First-principles data

According to r²SCAN+rVV10, the Pd(100)/monolayer Bi2Se3 contact (remark: the sheet didn't stay whole) has an unrelaxed work of adhesion of 1.93 J/m², an interfacial spacing of 2.01 Å, a WF of the contact of 5.13 eV and a shift of the vacuum level caused by the 2D overlayer of -0.157 eV.